Simulation summary

formula; theory; remark; photoemission threshold [eV]
SiO2/Si(110) insulator-semiconductor interface, abrupt model; r2SCAN with dielectric-dependent hybrid r2SCAN band edges; "the glass was annealed by switching bonds; doubtful; this method missed its lab check"; 4.38